Q: What does DFT-HSE06 give for monoclinic NiPt$_2$Zr$_3$ (P2$_1$/m)?
A: The volume is 18.2 Å3/atom.

Q: What does DFT-HSE06 give for conduction electrons in rhombohedral DyKS$_2$ (R$\bar{3}$m)?
A: The max. power factor/τ (T = 300 K) is 12 ×10¹⁰ W/(m K² s), the max. power factor/τ (T = 600 K) is 34 ×10¹⁰ W/(m K² s) and the max. power factor/τ (T = 900 K) is 62 ×10¹⁰ W/(m K² s).

Q: What does DFT-r2SCAN give for orthorhombic Ba$_2$SiN$_2$ (Cmce) (temperature: 300 K) (remark: metallic, and in good metals electrons carry most of the heat; the lattice part leaves out scattering by electrons, so may be too high)?
A: The κ$_L$ along a in a single 100 nm grain is 1.8 W/m-K, the intragrain lattice thermal conductivity along b for a grain size of 100 nm is 1.4 W/m-K and the κ$_L$ along c in a single 100 nm grain is 1.2 W/m-K.

Task: estimate the r2SCANh result for rhombohedral BaCeO3 (R-3c).
Answer: theoretical bandgap energy 3.63 eV
Experimentally, BaCeO3 (perovskite, Pnma) has a band gap of 3.2 eV.

Q: What does DFT-r2SCAN give for monoclinic Al$_2$Mo$_3$Si$_4$ (C2)?
A: The mean imaginary part of the interband dielectric function from 800 to 2500 nm is 11.

Q: What does DFT-PBEsol give for Sr2SbBr (P4/mmm)?
A: The lowest optical-branch frequency at the BZ center (negative for an imaginary mode) is 44.83 cm-1.

Q: What does r2SCAN+U give for triclinic VMnF$_6$ (P$\bar{1}$)?
A: The effective density of states in the valence band at 300 K is 3.9e+20 cm^-3, the separation of the two highest valence bands in the VBM spin channel is 0.08 eV and the absolute VBM↑–VBM↓ separation is 2.98 eV.

Q: What does DFT-r2SCAN give for CuScS2 (R3m)?
A: The number of 3d electrons per copper atom in filled states is 9.7, the occupied Cu 3d band center relative to the valence band maximum is -2.05 eV, the number of 3d electrons per scandium atom in filled states is 1.7, the number of 3p electrons per sulfur atom in filled states is 4.9 and the occupied S 3p band center relative to the valence band maximum is -3.74 eV.

Task: estimate the DFT-PBEsol result for rhombohedral Zn$_4$Hg$_2$S$_5$Se (R3m) (-1% (0001) biaxial strain).
Answer: lowest optical-branch frequency at the BZ center (negative for an imaginary mode) 21.59 cm-1

Q: What does DFT-r2SCAN give for orthorhombic Pt$_2$PdCaO$_6$ (Cmmm)?
A: The frequency of the strongest IR mode is 573 cm-1, the band strength A of the most intense IR absorption is 1479 km/mol, the combined IR intensity of all vibrational modes is 4465 km/mol and the maximum polar LO phonon wavenumber is 684 cm-1.

Task: estimate the DFT-r2SCAN result for monoclinic ZnLi$_2$GeS$_4$ (Pc).
Answer: effective mass of electrons 1.10 m₀

Task: estimate the GLLB-SC result for chalcopyrite silver thioaluminate (+3% [110]/[001] shear strain) (remark: doubtful).
Answer: hole eff. mass (directional harmonic avg.) 0.978 m₀

Q: What does r2SCAN shifted to the HSE06 gap+SOC give for tetragonal BiCa$_4$Te$_2$I (I4/mmm)?
A: The n$_o$(589 nm) is 2.96 and the real part of the refractive index for E ∥ c at 589 nm is 2.91.

Q: What does DFT-r2SCAN give for TbRh₂Ge₂ (I4/mmm)?
A: The imaginary dielectric function ε$_2$ (interband only) at 3 eV is 9.8 and the imaginary dielectric function ε$_2$ (interband only) at 5 eV is 8.6.

Q: What does DFT-r2SCAN give for HfNbGe (Pnma)?
A: The volume-normalized absorption cross section of a small nanosphere in water (400–700 nm) is 13 μm²/μm³ and the volume-normalized absorption cross section of a small nanosphere in water (700–1350 nm) is 4.7 μm²/μm³.

Task: estimate the r2SCAN+SOC result for a palladium-for-iridium substitution (Pd$_{Ir}$) in trigonal Ir$_2$RuSi$_2$ (P$\bar{3}$m1) (sublattice concentration 1/12) (remark: doubtful: it includes the strain energy of another functional's geometry).
Answer: substitution energy -0.04 eV